We ran r2SCAN on Ta3ZnN in Cmcm (at 2 GPa) and found that its maximum first-shell bond length around zinc is 2.724 Å and its ΔV/V0 is -0.800 %.